{"formula": "BaPt4In6", "sg": "I-42m", "xc": "r2SCAN meta-GGA", "energy of formation [eV/atom]": -0.7}